DFT results

| formula | symmetry | theory | result |
|---|---|---|---|
| TiNb14Sn | P4/mmm, No. 123 | DFT (r2SCAN) | mean Bader charge (Ti) 0.96 e; mean Bader charge (Nb) 0.00 e; mean Bader charge (Sn) -0.96 e |
| In6Ga2Bi | C2/m, No. 12 | DFT (r2SCAN) | mean Bader charge (In) 0.13 e; mean Bader charge (Ga) -0.29 e; mean Bader charge (Bi) -0.20 e |
| BiCuIrO6 | Pc | r²SCAN+U | mean Bader charge (Bi) 2.48 e; mean Bader charge (Cu) 1.34 e; mean Bader charge (Ir) 2.17 e; mean Bader charge (O) -1.00 e |
| MgV4Ir5 | P4/mmm | DFT (r2SCAN) | mean Bader charge (Mg) 1.59 e; mean Bader charge (V) 1.26 e; mean Bader charge (Ir) -1.33 e |
| CrPd6Au2 | P42/mnm, No. 136 | DFT (r2SCAN) | mean Bader charge (Cr) 1.08 e; mean Bader charge (Pd) -0.08 e; mean Bader charge (Au) -0.31 e |
| LaPd4Pt2 | I4/mmm, No. 139 | DFT (r2SCAN) | mean Bader charge (La) 1.66 e; mean Bader charge (Pd) -0.22 e; mean Bader charge (Pt) -0.38 e |
| V2O4F | Cc | r²SCAN+U | mean Bader charge (V) 2.28 e; mean Bader charge (O) -0.97 e; mean Bader charge (F) -0.68 e |
| MgAu4Ga | Cmmm, No. 65 | DFT (r2SCAN) | mean Bader charge (Mg) 1.65 e; mean Bader charge (Au) -0.59 e; mean Bader charge (Ga) 0.71 e |
| HfTiMn | Amm2, No. 38 | DFT (r2SCAN) | mean Bader charge (Hf) 0.78 e; mean Bader charge (Ti) 0.35 e; mean Bader charge (Mn) -1.13 e |
| Y3Cu2Ga3 | Cmcm | DFT (r2SCAN) | mean Bader charge (Y) 1.62 e; mean Bader charge (Cu) -0.87 e; mean Bader charge (Ga) -1.04 e |
| MgAlO(PO4) | P21/c, No. 14 | DFT (r2SCAN) | mean Bader charge (Mg) 1.78 e; mean Bader charge (Al) 2.58 e; mean Bader charge (P) 3.91 e; mean Bader charge (O) -1.65 e |
| Pd13Se2 | P-1, No. 2 | DFT (r2SCAN) | mean Bader charge (Pd) 0.00 e; mean Bader charge (Se) 0.00 e |
| La5RhSn2 | Pbam, No. 55 | DFT (r2SCAN) | mean Bader charge (La) 1.17 e; mean Bader charge (Rh) -2.05 e; mean Bader charge (Sn) -1.91 e |
| CuC8H16S4Br | I4, No. 79 | r²SCAN+rVV10 | mean Bader charge (Cu) 0.53 e; mean Bader charge (C) -0.10 e; mean Bader charge (H) 0.07 e; mean Bader charge (S) -0.04 e; mean Bader charge (Br) -0.69 e |
| monazite terbium orthophosphate | - | DFT (r2SCAN) | mean Bader charge (Tb) 2.33 e; mean Bader charge (P) 3.88 e; mean Bader charge (O) -1.55 e |
| Lu5Si3 | P63/mcm, No. 193 | DFT (r2SCAN) | mean Bader charge (Lu) 1.30 e; mean Bader charge (Si) -2.17 e |